Simulation summary

| Formula | System | Functional | Os Mössbauer isomer shift with respect to the ¹⁸⁹Ir source [mm/s] |
|---|---|---|---|
| erlichmanite (osmium disulfide) | 189Os Mössbauer resonance | DFT-r2SCAN | 0.88 |